Computed values

We ran r²SCAN on ZrMoGe [Pnma] and found that its highest phonon energy ħω_max is 37 meV.